First-principles data

Within DFT-r2SCAN, LiAg (space group #141) is found to have a CIELAB lightness of 93, a CIELAB a* (+ red, − green) of -1, a b* value of 2 and a C*_ab of 2.
RhPt5Sn2 (space group Pbam) was studied in DFT-r2SCAN, where its CIELAB lightness equals 84, its CIELAB a* (+ red, − green) equals -1, its b* value equals 3 and its C*_ab equals 3.
Within DFT-r2SCAN, BaMn2Al9 (space group #191) is found to have a CIELAB lightness of 79, a CIELAB a* (+ red, − green) of 0.00, a b* value of 3 and a C*_ab of 3.
Sc6SnSe5 (space group #12) was studied in DFT-r2SCAN, where its CIELAB lightness equals 68, its CIELAB a* (+ red, − green) equals -3, its b* value equals 2 and its C*_ab equals 4.
CaYPd2Al4 (space group #38) was studied in DFT-r2SCAN, where its CIELAB lightness equals 78, its CIELAB a* (+ red, − green) equals 2, its b* value equals -1 and its C*_ab equals 2.
Within DFT-r2SCAN, Ca5Au4Ga (space group P4/mmm) is found to have a CIELAB lightness of 77, a CIELAB a* (+ red, − green) of 9, a b* value of 10 and a C*_ab of 14.
Within DFT-r2SCAN, TiNi5Si (space group #123) is found to have a CIELAB lightness of 85, a CIELAB a* (+ red, − green) of -2, a b* value of 2 and a C*_ab of 3.
Within DFT-r2SCAN, Ni4Al3Si (space group #123) is found to have a CIELAB lightness of 72, a CIELAB a* (+ red, − green) of -3, a b* value of -5 and a C*_ab of 6.
Within DFT-r2SCAN, ScPtZnAl (space group F-43m) is found to have a CIELAB lightness of 75, a CIELAB a* (+ red, − green) of 4, a b* value of 11 and a C*_ab of 12.
Within DFT-r2SCAN, Sc4HfN4 (space group I4/m) is found to have a CIELAB lightness of 64, a CIELAB a* (+ red, − green) of 11, a b* value of 19 and a C*_ab of 22.
Ag2F5 (space group #15) was studied in DFT-r2SCAN, where its CIELAB lightness equals 62, its CIELAB a* (+ red, − green) equals 4, its b* value equals 4 and its C*_ab equals 6.
Within DFT-r2SCAN, Hf6ZnIn5 (space group Cmmm) is found to have a CIELAB lightness of 74, a CIELAB a* (+ red, − green) of 1, a b* value of 2 and a C*_ab of 2.
Ti3NbC2P2 (space group #156) was studied in DFT-r2SCAN, where its CIELAB lightness equals 75, its CIELAB a* (+ red, − green) equals -1, its b* value equals 1 and its C*_ab equals 1.
Within DFT-r2SCAN, Sr4Ag2O (space group I4/mmm) is found to have a CIELAB lightness of 79, a CIELAB a* (+ red, − green) of -15, a b* value of 44 and a C*_ab of 47.
Within DFT-r2SCAN, Sc4Mg3Hf (space group #123) is found to have a CIELAB lightness of 78, a CIELAB a* (+ red, − green) of 2, a b* value of 3 and a C*_ab of 3.
OsAl (space group Pm-3m) was studied in DFT-r2SCAN, where its CIELAB lightness equals 84, its CIELAB a* (+ red, − green) equals 11, its b* value equals 58 and its C*_ab equals 59.
Within DFT-r2SCAN, Hf4GeSe5 (space group #12) is found to have a CIELAB lightness of 66, a CIELAB a* (+ red, − green) of 3, a b* value of 0.00 and a C*_ab of 3.
Within r2SCAN+rVV10, Y6ScSe8 (space group Fm-3m) is found to have a CIELAB lightness of 43, a CIELAB a* (+ red, − green) of 23, a b* value of 12 and a C*_ab of 26.
Within DFT-r2SCAN, LaSc2MgPt2 (space group #164) is found to have a CIELAB lightness of 78, a CIELAB a* (+ red, − green) of -4, a b* value of 12 and a C*_ab of 13.
Ti6CrRh5 (space group #65) was studied in DFT-r2SCAN, where its CIELAB lightness equals 81, its CIELAB a* (+ red, − green) equals -2, its b* value equals 10 and its C*_ab equals 10.
CaScRh (space group #129) was studied in DFT-r2SCAN, where its CIELAB lightness equals 69, its CIELAB a* (+ red, − green) equals 8, its b* value equals -6 and its C*_ab equals 10.
PdCu2Ag (space group #225) was studied in DFT-r2SCAN, where its CIELAB lightness equals 82, its CIELAB a* (+ red, − green) equals 0.00, its b* value equals 5 and its C*_ab equals 5.
Mg6PdAg5 (space group P2/m) was studied in DFT-r2SCAN, where its CIELAB lightness equals 86, its CIELAB a* (+ red, − green) equals 1, its b* value equals -7 and its C*_ab equals 7.
Sc2Al3 (space group Fdd2) was studied in DFT-r2SCAN, where its CIELAB lightness equals 77, its CIELAB a* (+ red, − green) equals 3, its b* value equals 4 and its C*_ab equals 5.
Within DFT-r2SCAN, La5CoSi2 (space group #55) is found to have a CIELAB lightness of 77, a CIELAB a* (+ red, − green) of -1, a b* value of -1 and a C*_ab of 1.
Within DFT-r2SCAN, SrCu2Al (space group P63/mmc) is found to have a CIELAB lightness of 84, a CIELAB a* (+ red, − green) of -4, a b* value of 7 and a C*_ab of 8.
Within DFT-r2SCAN, IrCu4Zn4 (space group #139) is found to have a CIELAB lightness of 85, a CIELAB a* (+ red, − green) of -2, a b* value of 8 and a C*_ab of 8.
Ag5Zn2Al4 (space group #12) was studied in DFT-r2SCAN, where its CIELAB lightness equals 87, its CIELAB a* (+ red, − green) equals -1, its b* value equals -1 and its C*_ab equals 2.
Within DFT-r2SCAN, LaAg2Zn5 (space group #71) is found to have a CIELAB lightness of 87, a CIELAB a* (+ red, − green) of -2, a b* value of 7 and a C*_ab of 7.
La3Ni8Zn3 (space group #71) was studied in DFT-r2SCAN, where its CIELAB lightness equals 80, its CIELAB a* (+ red, − green) equals 1, its b* value equals 3 and its C*_ab equals 3.
Ti5Sn3N (space group #193) was studied in DFT-r2SCAN, where its CIELAB lightness equals 75, its CIELAB a* (+ red, − green) equals -1, its b* value equals -1 and its C*_ab equals 1.
Within DFT-r2SCAN, W2CrMn3 (space group R-3m) is found to have a CIELAB lightness of 81, a CIELAB a* (+ red, − green) of 0.00, a b* value of 1 and a C*_ab of 1.